Al2BGaSb4 [Amm2] by r2SCAN meta-GGA => enthalpy of formation 0.02 eV/atom